Calculated properties

formula  space group  case  theory  adsorption energy ΔE_H calculated with the BEEF-vdW functional [eV]  BEEF-vdW adsorption energy of OH [eV]  difference in adsorption energies (H minus OH) at the BEEF-vdW level [eV]
ZrB  R-3m  (0001) surface  BEEF-vdW, on RPBE's structures  -1.11  -2.71  1.60